DFT results

crystal; space group; method; unit cell volume [Å³]; number of formula units Z
tetragonal Ir8Li3CuGe4; I4/mmm, #139; PBEsol; 414.4; 2